Simulation summary

1. NaHSe (P2_1/m, #11): HSE06 conventional cell volume 118.1 Å³, number of atoms in the cell 6
2. Mg3Cu4Al (I4/mmm, #139): HSE06 unit cell volume 239.2 Å³, number of formula units Z 2
3. Ba2ZnBi2 (Ibam, #72): PET-OMAD-S (machine-learned potential) volume of the conventional unit cell (20 atoms) 731.2 Å³, volume per atom 36.56 Å³
4. Ni2Ge (P6_3/mmc, #194): PBE unit cell volume (Z = 2) 71.54 Å³
5. Zn4Se3S (P-43m): Stillinger-Weber (force field) unit-cell volume 176.7 Å³, number of formula units Z 1
6. Cs2TlVSe4 (I-42m, #121): r2SCAN+D3(BJ) unit-cell volume (Z = 2) 557.7 Å³
7. CoCrF6 (P-1, #2): r2SCAN+U conventional cell volume 92.80 Å³, number of atoms in the cell 8
8. WMoSe6 (P4/mmm): r²SCAN cell volume 237.9 Å³, number of atoms in the cell 8